First-principles data

monoclinic Fe2P2O7 (space group C2/m, #12), element: Fe
functional: PBEsol+U+V (U and V by linear response)
largest magnetic moment on any atom calculated with PBEsol+U+V: 3.46 μB